Ti2CuZn (P4/mmm) / r²SCAN / states at the Fermi level per eV per atom of its element (Ti 3d): 0.99 / states at the Fermi level per eV per atom of its element (Cu 3d): 0.15 / states at the Fermi level per eV per atom of its element (Zn 3d): 0.018